Computed values

r²SCAN gives GaS2SbTe (space group Imm2) a unit cell volume (20 atoms) of 620.5 Å³ and a volume per atom of 31.02 Å³. GGA-PBE predicts that Al4Co4Ga4Zr (space group I4/mmm) has a unit-cell volume of 361.7 Å³, a number of formula units Z of 2 and a volume per atom of 13.91 Å³. r2SCAN+U predicts that Ga3VO6 (space group C2/c) has a volume of the conventional unit cell of 425.6 Å³ and a number of atoms in the cell of 40. GGA-PBE gives vanadium nitride (space group P6_3/mmc) a unit-cell volume (4 atoms) of 34.30 Å³ and a volume per atom of 8.575 Å³. GGA-PBEsol predicts that Ba3Lu2O5Se (space group P4/mmm) has a volume of the conventional unit cell (Z = 1) of 209.6 Å³. GGA-PBEsol gives Ba2F3H (space group R3m) a cell volume (hexagonal axes) of 353.3 Å³ and a number of atoms in the cell of 18. r2SCAN+D4 gives beryllium aluminate (space group Pnma) a cell volume of 226.0 Å³, a number of formula units Z of 4 and a volume per atom of 8.070 Å³. PET-OMat-S (machine-learned potential) gives PbSeTe4Zn4 (space group R3m) a cell volume (hexagonal axes, Z = 3) of 935.7 Å³. r2SCAN+SOC predicts that BiHgSbSn (space group I2_12_12_1) has a unit cell volume of 587.1 Å³ and a number of atoms in the cell of 16. PW91 gives half-Heusler NiSbTi a unit cell volume of 212.3 Å³ and a number of atoms in the cell of 12. MACE-MPA-0+D3(BJ) (machine-learned potential) predicts that BaN2O12Si6Sr2 (space group P-3) has a unit cell volume (Z = 1) of 302.7 Å³ and a volume per atom of 13.16 Å³. PET-MAD-S 1.6 (machine-learned potential) predicts that LiSrRhF6 (space group P312) has a volume of the conventional unit cell of 124.6 Å³ and a number of atoms in the cell of 9. GGA-PBEsol gives AsNi5V (space group P4/mmm) a volume of the conventional unit cell (7 atoms) of 82.87 Å³ and a volume per atom of 11.84 Å³. TM gives Al3Ru (space group Pm-3n) a unit-cell volume of 114.7 Å³ and a number of formula units Z of 2. GGA-PBEsol gives AuTa (space group Cmcm) a cell volume V of 136.5 Å³ and a number of formula units Z of 4. PET-OMAD-S (machine-learned potential) predicts that Al7BN8 (space group Cm) has a conventional cell volume of 316.4 Å³ and a number of formula units Z of 2. r²SCAN predicts that AsIn3Sb2 (space group P-3m1) has a conventional cell volume of 158.9 Å³ and a number of formula units Z of 1. GGA-PBE gives silver aluminum telluride (space group R-3m) a cell volume (hexagonal axes) of 300.6 Å³, a number of atoms in the cell of 12 and a volume per atom of 25.05 Å³. PET-OMAD-S (machine-learned potential) predicts that Al3As3In3P2Sb (space group Pmm2) has a cell volume (Z = 1) of 304.6 Å³ and a volume per atom of 25.39 Å³. r²SCAN gives O6Si2Ti (space group C2) a cell volume V of 258.1 Å³ and a number of formula units Z of 2. r²SCAN gives Ag4F4K (space group I4/m) a volume of the unit cell of 274.0 Å³, a number of formula units Z of 2 and a volume per atom of 15.22 Å³. r2SCANh predicts that Hg7S16SrZn8 (space group P1) has a cell volume V of 734.7 Å³ and a number of atoms in the cell of 32. TPSS predicts that tetragonal perovskite barium titanate has a unit-cell volume (5 atoms) of 65.01 Å³. GGA-PBE gives wurtzite cadmium sulfide (space group P6_3mc) a volume of the unit cell (4 atoms) of 103.6 Å³. GGA-PBE predicts that silver copper sulfide (space group Cmcm) has a conventional cell volume of 230.1 Å³ and a number of formula units Z of 4. RPBE predicts that Bi2PdPtY2 (space group R3m) has a cell volume (hexagonal axes) of 468.6 Å³ and a number of atoms in the cell of 18. r²SCAN predicts that NO2ScTi (space group I2_12_12_1) has a cell volume V of 216.1 Å³ and a number of formula units Z of 4. GGA-PBEsol gives K2MgPd2 (space group P4/nmm) a volume of the unit cell (Z = 2) of 333.5 Å³ and a volume per atom of 33.35 Å³. r²SCAN gives Nb15Sn (space group Pm-3m) a unit cell volume of 291.3 Å³ and a number of atoms in the cell of 16. r2SCAN+D3(BJ)+SOC predicts that Ge4HfPd4Zr3 (space group Pm) has a unit cell volume (12 atoms) of 201.3 Å³. PET-OMat-S (machine-learned potential) predicts that elpasolite Cl6Cs2KSc (space group Fm-3m) has a conventional cell volume of 1357 Å³, a number of atoms in the cell of 40 and a volume per atom of 33.94 Å³. r2SCAN+rVV10 gives GaKTe2 (space group C2/c) a cell volume V (Z = 16) of 2243 Å³.